formula	space group	method	result
Zn$_{2}$InSn$_{2}$	P4/mbm, no. 127	r2SCAN	3d-projected electron count per Zn site in the occupied bands 10; E$_{F}$-referenced center of mass of the occupied Zn 3d partial DOS -7.75 eV; 5s-projected electron count per In site in the occupied bands 1.5; E$_{F}$-referenced center of mass of the occupied In 5s partial DOS -4.99 eV; 5p-projected electron count per In site in the occupied bands 2.1; E$_{F}$-referenced center of mass of the occupied In 5p partial DOS -4.02 eV
Cd$_{2}$SeS	P3m1, no. 156	HSE06 + SOC	intrinsic Seebeck coefficient along the a axis at 900 K -584 μV/K; c-axis Seebeck coefficient α$_{c}$ (undoped, T = 900 K) -874 μV/K
SrMg$_{3}$SiN$_{4}$	I4$_{1}$/a, no. 88	r2SCAN	wavenumber ν̃ of the most intense IR line 736 cm-1; intensity of the strongest IR band 1191 km/mol; IR intensity summed over all modes 8540 km/mol; highest polar LO phonon frequency 861 cm-1
Cs$_{2}$CdBrCl$_{3}$	Immm, no. 71	HSE06	computed E$_{g}$^dir 4.74 eV; computed energy gap including spin-orbit interaction 4.02 eV